{"formula": "Ta-Mo-Mn compound Ta6Mo5Mn", "sg": "Immm", "xc": "r²SCAN", "unsigned on-site spin magnetic moment (Mn, w/ SOC) [Bohr magnetons]": 2.92}
{"formula": "Li2HgAlF8 (lithium mercury aluminum fluoride)", "sg": "Cmmm", "xc": "r²SCAN", "unsigned on-site spin magnetic moment (Hg, w/ SOC) [Bohr magnetons]": 0.27}
{"formula": "Os2OBr8", "sg": "C2/m", "xc": "r²SCAN+rVV10", "unsigned on-site spin magnetic moment (Os, w/ SOC) [Bohr magnetons]": 0.75}
{"formula": "RbBaUO4", "sg": "I4mm", "xc": "r²SCAN+U", "unsigned on-site spin magnetic moment (U, w/ SOC) [Bohr magnetons]": 0.81}